Computed values

Crystal  Space group  Case  Theory  Average isomer shift relative to Ru metal [mm/s]
NbV4Ru5  P4/mmm, tetragonal  99Ru Mössbauer spectroscopy  r²SCAN  0.09